Computed values

hybrid DFT (HSE06) gives the (100) surface of SrCuSeF (P4/nmm) (ending in SrCuSeF over SrCuSeF, from the bulk band edges) a surface electron affinity of 1.6 eV.